Computed values

Formula, Space group, Theory, Elastic constant (C46) [GPa]
POCl2F, P21/c, r2SCAN+rVV10, -1.1